Calculated properties

r2SCAN+rVV10 run on C13H9CoN5O5 (space group C2/c) finished: depth of the other spin channel's band edge below the valence band maximum = 0.18 eV, opposite-spin conduction band edge above the CBM = 0.52 eV
r2SCAN+U run on effenbergerite (BaCuSi4O10) finished: depth of the other spin channel's band edge below the valence band maximum = 0.57 eV, opposite-spin conduction band edge above the CBM = 1.69 eV
r2SCAN+U+rVV10 run on K3Tl3CrBr8 (space group #12) finished: depth of the other spin channel's band edge below the valence band maximum = 0.96 eV, opposite-spin conduction band edge above the CBM = 1.43 eV
r2SCAN+U run on InUCl4 (space group #15) finished: depth of the other spin channel's band edge below the valence band maximum = 1.58 eV, opposite-spin conduction band edge above the CBM = 0.21 eV
r2SCAN+U run on NiFeO3 (space group #146) finished: depth of the other spin channel's band edge below the valence band maximum = 0.06 eV, opposite-spin conduction band edge above the CBM = 1.04 eV
r²SCAN run on Eu2B5O9(OH)·H2O (space group #1) finished: depth of the other spin channel's band edge below the valence band maximum = 5.18 eV, opposite-spin conduction band edge above the CBM = 0.18 eV
r²SCAN run on KEuPO4 (space group #62) finished: depth of the other spin channel's band edge below the valence band maximum = 4.64 eV, opposite-spin conduction band edge above the CBM = 0.35 eV
r2SCAN+rVV10 run on KCeGeSe4 (space group #4) finished: depth of the other spin channel's band edge below the valence band maximum = 0.96 eV, opposite-spin conduction band edge above the CBM = 0.18 eV
r2SCAN+U+rVV10 run on Tl2V3Br8 (space group #12) finished: depth of the other spin channel's band edge below the valence band maximum = 0.18 eV, opposite-spin conduction band edge above the CBM = 0.08 eV
r2SCAN+U run on FeMoF5 (space group C2/c) finished: depth of the other spin channel's band edge below the valence band maximum = 1.96 eV, opposite-spin conduction band edge above the CBM = 0.26 eV
r2SCAN+U+rVV10 run on WF5 (space group #15) finished: depth of the other spin channel's band edge below the valence band maximum = 3.13 eV, opposite-spin conduction band edge above the CBM = 0.48 eV
r2SCAN+U run on V4OF11 (space group #1) finished: depth of the other spin channel's band edge below the valence band maximum = 3.01 eV, opposite-spin conduction band edge above the CBM = 1.08 eV
r2SCAN+U+rVV10 run on AgVI3 (space group R-3) finished: depth of the other spin channel's band edge below the valence band maximum = 0.64 eV, opposite-spin conduction band edge above the CBM = 0.07 eV
r²SCAN run on Rb2(O2)F2 (space group #14) finished: depth of the other spin channel's band edge below the valence band maximum = 0.00 eV, opposite-spin conduction band edge above the CBM = 4.29 eV
r2SCAN+U run on CeCm3(PO4)4 (space group Cm) finished: depth of the other spin channel's band edge below the valence band maximum = 2.32 eV, opposite-spin conduction band edge above the CBM = 0.51 eV
r²SCAN run on SrAl3(BO3)4 (space group R32) finished: depth of the other spin channel's band edge below the valence band maximum = 0.04 eV, opposite-spin conduction band edge above the CBM = 6.84 eV
r2SCAN+rVV10 run on Cs3PaCl7 (space group #8) finished: depth of the other spin channel's band edge below the valence band maximum = 2.23 eV, opposite-spin conduction band edge above the CBM = 0.46 eV
r2SCAN+U run on MnNb3(PO4)6 (space group P1) finished: depth of the other spin channel's band edge below the valence band maximum = 1.05 eV, opposite-spin conduction band edge above the CBM = 1.01 eV
r2SCAN+U run on CaMnCmTiO6 (space group #7) finished: depth of the other spin channel's band edge below the valence band maximum = 0.90 eV, opposite-spin conduction band edge above the CBM = 1.35 eV
r2SCAN+U run on LaMgFe2O6 (space group #1) finished: depth of the other spin channel's band edge below the valence band maximum = 0.19 eV, opposite-spin conduction band edge above the CBM = 0.87 eV
r²SCAN run on Co3(C4O4)2(OH)2 (space group C2/m) finished: depth of the other spin channel's band edge below the valence band maximum = 0.31 eV, opposite-spin conduction band edge above the CBM = 1.13 eV
r2SCAN+U run on V2OF5 (space group #5) finished: depth of the other spin channel's band edge below the valence band maximum = 2.79 eV, opposite-spin conduction band edge above the CBM = 1.08 eV
r2SCAN+rVV10 run on Rb2AgGdCl6 (space group #225) finished: depth of the other spin channel's band edge below the valence band maximum = 0.05 eV, opposite-spin conduction band edge above the CBM = 0.92 eV
r²SCAN run on Ce6ZnSi2S14 (space group #143) finished: depth of the other spin channel's band edge below the valence band maximum = 1.31 eV, opposite-spin conduction band edge above the CBM = 0.24 eV
r2SCAN+U run on Ti2VO4 (space group #43) finished: depth of the other spin channel's band edge below the valence band maximum = 0.10 eV, opposite-spin conduction band edge above the CBM = 0.55 eV
r2SCAN+U run on NaZnVF6 (space group #163) finished: depth of the other spin channel's band edge below the valence band maximum = 2.54 eV, opposite-spin conduction band edge above the CBM = 1.19 eV
r2SCAN+rVV10 run on C16H20CoN14S2 (space group #2) finished: depth of the other spin channel's band edge below the valence band maximum = 0.49 eV, opposite-spin conduction band edge above the CBM = 1.61 eV
r2SCAN+rVV10 run on C14H8CuF4N4O4 (space group #2) finished: depth of the other spin channel's band edge below the valence band maximum = 0.34 eV, opposite-spin conduction band edge above the CBM = 1.23 eV
r²SCAN run on K2NaPbF8 (space group #10) finished: depth of the other spin channel's band edge below the valence band maximum = 0.06 eV, opposite-spin conduction band edge above the CBM = 1.70 eV
r2SCAN+rVV10 run on K2MgPu2Se6 (space group #12) finished: depth of the other spin channel's band edge below the valence band maximum = 0.49 eV, opposite-spin conduction band edge above the CBM = 1.39 eV
r²SCAN run on EuLu2F8 (space group C2/m) finished: depth of the other spin channel's band edge below the valence band maximum = 5.74 eV, opposite-spin conduction band edge above the CBM = 0.17 eV
r2SCAN+U run on MnP2O7 (space group #2) finished: depth of the other spin channel's band edge below the valence band maximum = 0.10 eV, opposite-spin conduction band edge above the CBM = 0.80 eV